We ran vdW-DF-cx on KBaB5O9 in P21/c and found that its enthalpy of formation is -2.63 eV atom⁻¹.